With DFT-r2SCAN, we obtain for Mg2 O4 Zr1 (space group No. 12) a high-frequency relative permittivity of 3.29, an ε_0 − ε_∞ of 11.1, an index of refraction of 1.81, a birefringence Δn of 0.203, a reflectance R (hν < E_g) of 0.084 and an electronic contribution to the polarizability of 9.33 Å³ per formula unit.
Calculations on an ultrathin sheet of Ca1 I2 (space group No. 166) (4 layers) with HSE06+D3 yield an energy of cleavage of 0.1 J/m2.